{"formula": "Rb2KAu3Bi2", "sg": "R-3m", "case": "at 1 GPa", "xc": "DFT-HSE06", "lowest optical-branch frequency at the BZ center (negative for an imaginary mode) [cm^-1]": 28.21}